Calculated properties

LDA gives the neutral Hf self-interstitial (Hf_i) in hexagonal As1 Ga1 Hf4 N2 (space group #187) (32-atom cell, from the pure elements) (remark: doubtful: it includes the strain energy of another functional's geometry) a formation enthalpy of 1.33 eV.

HSE06 predicts that tetragonal Cu1 In1 O3 S1 Sr2 (space group #129) has a frequency of the lowest Γ-point optical mode (negative values denote imaginary frequencies) of -50.77 1/cm.

r2SCAN gives monoclinic Ca2 O6 Pt1 Pu1 (space group #12) a ΔE to next VB (same spin) of 0.12 eV.

r2SCAN+rVV10 shifted to the HSE06 gap predicts that Np2O5Cl4 (space group P-1) has a calculated onset energy in excess of the band gap Eg of 0.07 eV, a lowest photon energy with direct absorption coefficient α_dir ≥ 10 μm⁻¹ of 2.41 eV, a direct optical absorption coefficient α at λ = 589 nm of 0.00 per μm and an ideal solar cell efficiency for a 0.5 μm thick absorber with direct absorption only of 16.2 %.